According to r2SCAN+U, Mn6O11F (Amm2) has a volume of 9.5 Å³/atom.

According to r2SCAN+U, NaCaFeF6 (P321) has an electric field gradient (EFG) Vzz at sodium nuclei of -0.44 ×10²¹ V/m², an asymmetry parameter of the electric field gradient at Na of 0.70, a Na quadrupolar coupling magnitude of 1.11 MHz, a position of the highest-frequency peak in the sodium NQR spectrum of 0.601 MHz, an electric field gradient (EFG) Vzz at calcium nuclei of -0.81 ×10²¹ V/m² and an asymmetry parameter of the electric field gradient at Ca of 0.52.

According to r2SCAN with HSE06 band edges, wollastonite-2M (CaO3Si) (remark: only lower bounds) has a p-type doping limit above the VBM of 1.03 eV.

According to r2SCAN+rVV10, AgBa2I2S2 (I4/mmm) has an ε2 at 0.5 eV excluding the intraband (Drude) term of 0.00, an ε2 at 0.75 eV excluding the intraband (Drude) term of 0.03, an ε2 at 1 eV excluding the intraband (Drude) term of 0.87, an ε2 at 1.25 eV excluding the intraband (Drude) term of 1.8, an ε2 at 1.5 eV excluding the intraband (Drude) term of 2.7 and an ε2 at 2 eV excluding the intraband (Drude) term of 2.0.